| crystal | space group | case | functional | remark | result |
|---|---|---|---|---|---|
| GaZn₁₆Sc₂ | R3m | - | DFT-r2SCAN | - | orbital-resolved DOS at EF for Sc 3d (eV⁻¹ per Sc atom) 0.65; orbital-resolved DOS at EF for Zn 3d (eV⁻¹ per Zn atom) 0.005; orbital-resolved DOS at EF for Ga 4s (eV⁻¹ per Ga atom) 0.027; orbital-resolved DOS at EF for Ga 4p (eV⁻¹ per Ga atom) 0.18 |
| rhombohedral Al₄C₃ | R-3m | (10-10) in-plane biaxial strain of +2% | DFT-r2SCAN | - | strain component in the direction normal to (10-10) -0.954 % |
| Co₂CsP₆O₁₈ | C2/m | - | r2SCAN+U | - | N(EF) 0.21 per eV per atom |
| Sr2ZrTiN4 | P4mm | - | DFT-HSE06 | - | ρ 4.921 g/cm³; average nearest-neighbour interatomic distance 2.117 angstrom; lattice parameter a 3.946 angstrom; cell length c 8.026 angstrom; mean radius of the first coordination shell around the strontium site 3.008 angstrom |
| BeZn₂O₃ | Imm2 | - | DFT-r2SCAN | - | maximum longitudinal piezoelectric modulus e 0.82 C m⁻²; longitudinal d_max 4.0 pC/N; maximum shear piezoelectric charge constant 7.9 pC/N; hydrostatic charge coefficient dh (absolute value) 0.3 pC/N; largest longitudinal piezoelectric voltage constant 52.1 mV m/N; highest electromechanical coupling constant K² (thickness mode) 2.8 % |
| CdAg₂GeSe₂Te₂ | C2 | uniaxial strain ε = -0.5% along [010] | DFT-r2SCAN | without LO-TO splitting | maximum zone-center phonon frequency (no LO-TO splitting) 254 cm-1 |
| CsCaCO₃F | P-62m | - | DFT-r2SCAN | signs depend on the cell's orientation | lattice-mediated part of the Pockels coefficient r11 -0.98 pm/V |
| Pd₂Br₅Cl | Amm2 | - | r2SCAN+rVV10 | - | Pd atomic magnetic moment μ(Pd) 0.50 μB; Cl atomic magnetic moment μ(Cl) 0.12 μB |
| CaNF | C2/m | - | DFT-HSE06 | - | calculated energy band gap 2.0 eV |
| HfSr₇N₆ | Pbcn | - | r2SCAN + SOC | - | spin-orbit-induced spin splitting in the valence band 0.00 meV; α (VB spin splitting) 0.00 eV Å; spin-orbit-induced spin splitting in the conduction band 0.00 meV; coefficient α of the linear-in-k spin splitting in the conduction band 0.00 eV Å |
| CuPdAsO | P4/nmm | - | MS-PBEl | - | formation energy -0.3 eV per atom |
| Ga₄HCl₆ | Pmn2₁ | - | r2SCAN+rVV10 | - | energy above the convex hull 35 meV atom⁻¹; cohesive energy 3.03 eV per atom; ρ 3.15 g/cm³ |